tetragonal Tl4HgI2Cl4 (P4/mnc) | r2SCAN+rVV10 | cell volume V: 675.8 Å³ | number of atoms in the cell: 22
monoclinic GeSSe (P2/m) | r2SCAN+D3(BJ) | cell volume V (Z = 2): 128.1 Å³